Calculated properties

Task: estimate the DFT-PBEsol result for La2LuAlO6 (C2/m, no. 12).
Answer: unit cell volume 251.8 Å³, number of formula units Z 2 and volume per atom 12.59 Å³

Q: What does DFT-PBEsol give for Li2ZnMo2N4 (R3m, no. 160)?
A: The unit cell volume (hexagonal axes, Z = 3) is 256.0 Å³.

Task: estimate the DFT-r2SCAN result for Ba24Sr7GeO32 (R3m, no. 160).
Answer: unit cell volume (hexagonal axes, 192 atoms) 3917 Å³

Q: What does r2SCAN+rVV10 give for HfSnS3 (Pnma, no. 62)?
A: The unit cell volume is 473.6 Å³ and the number of formula units Z is 4.

Q: What does DFT-PBE give for Ru7Ir3 (P3m1, no. 156)?
A: The unit cell volume (10 atoms) is 139.8 Å³.

Q: What does DFT-r2SCAN give for LaCu (R-3m, no. 166)?
A: The unit-cell volume (hexagonal axes, 12 atoms) is 314.2 Å³ and the volume per atom is 26.18 Å³.

Task: estimate the DFT-PBE result for Tm2CoB2 (Pnma, no. 62).
Answer: conventional cell volume (20 atoms) 322.6 Å³ and volume per atom 16.13 Å³

Task: estimate the DFT-r2SCAN result for Y3ThCoC3 (Imm2, no. 44).
Answer: unit cell volume (16 atoms) 296.0 Å³ and volume per atom 18.50 Å³

Task: estimate the DFT-HSE06 result for wolframite-type indium vanadate (P2/c, no. 13).
Answer: volume of the unit cell (Z = 2) 130.9 Å³

Q: What does r2SCAN+rVV10 give for MgTiO (P3m1, no. 156)?
A: The unit cell volume is 74.04 Å³ and the number of atoms in the cell is 6.

Q: What does PBE+D3(BJ) give for NbMoSSe3 (P3m1, no. 156)?
A: The unit cell volume (Z = 1) is 118.4 Å³.

Q: What does PET-OMat-S (machine-learned potential) give for Nb2WRu4Co (C2/m, no. 12)?
A: The unit-cell volume (Z = 2) is 236.8 Å³.

Q: What does r2SCAN+rVV10 give for Ba2BiBr (R-3m, no. 166)?
A: The unit cell volume (hexagonal axes) is 507.8 Å³, the number of formula units Z is 3 and the volume per atom is 42.32 Å³.

Task: estimate the PET-OMAD-S (machine-learned potential) result for Ta3MoO6 (R3, no. 146).
Answer: unit cell volume (hexagonal axes, 30 atoms) 332.7 Å³

Task: estimate the DFT-r2SCAN result for In2Y2B3N7 (Imm2, no. 44).
Answer: volume of the conventional unit cell 316.1 Å³ and number of atoms in the cell 28

Q: What does DFT-r2SCAN give for Mn2Co21B6 (Fm-3m, no. 225)?
A: The cell volume V (Z = 4) is 1129 Å³ and the volume per atom is 9.734 Å³.

Task: estimate the OFR2 result for Li2InGaTe4 (I-42m, no. 121).
Answer: conventional cell volume 485.3 Å³, number of formula units Z 2 and volume per atom 30.33 Å³

Q: What does r2SCAN+SOC give for Zr4PtZn (Cmmm, no. 65)?
A: The volume of the conventional unit cell is 242.6 Å³ and the number of atoms in the cell is 12.

Q: What does SevenNet-0 (machine-learned potential) give for BaSrCa2Sb2O (I4mm, no. 107)?
A: The cell volume V (Z = 2) is 418.4 Å³ and the volume per atom is 29.89 Å³.

Task: estimate the DFT-r2SCAN result for Ta9In3N4 (P-31m, no. 162).
Answer: cell volume V (Z = 2) 490.6 Å³

Task: estimate the DFT-r2SCAN result for Zn5NiO6 (C2/m).
Answer: cell volume 230.6 Å³ and number of atoms in the cell 24

Q: What does PW91 give for hexagonal hafnium diboride?
A: The unit cell volume (Z = 1) is 29.92 Å³.

Q: What does PET-MAD-S 1.6 (machine-learned potential) give for Fr3CsPt2H4 (Amm2) (remark: doubtful: it relaxed to a cell whose proportions differ from the given one's by over 8%)?
A: The unit cell volume (Z = 2) is 576.5 Å³.

Task: estimate the DFT-r2SCAN result for Y4IrInGe4 (C2/m, no. 12).
Answer: unit cell volume 858.8 Å³ and number of atoms in the cell 40

Task: estimate the DFT-r2SCAN result for Cu6Zn7Al4Se16 (P1, no. 1).
Answer: conventional cell volume 715.8 Å³ and number of formula units Z 1

Task: estimate the DFT-r2SCAN result for hcp osmium.
Answer: cell volume V (2 atoms) 28.02 Å³

Q: What does PBE+D3 give for strontium lanthanum gallate (I4mm, no. 107)?
A: The unit cell volume is 188.1 Å³ and the number of atoms in the cell is 14.

Task: estimate the PET-OMat-S (machine-learned potential) result for nickel monosilicide (Pmmn, no. 59).
Answer: unit cell volume 46.27 Å³, number of formula units Z 2 and volume per atom 11.57 Å³

Q: What does DFT-PBEsol give for Ge2C (I-4m2)?
A: The cell volume is 179.9 Å³ and the number of formula units Z is 4.

Q: What does DFT-r2SCAN give for SrGa2 (I41/amd)?
A: The volume of the conventional unit cell (12 atoms) is 301.4 Å³.

Task: estimate the DFT-PBEsol result for Ti4InC2O (P-6m2).
Answer: cell volume (Z = 1) 97.18 Å³

Task: estimate the DFT-HSE06 result for HfTiNbGa (P4mm, no. 99).
Answer: cell volume V 72.11 Å³ and number of atoms in the cell 4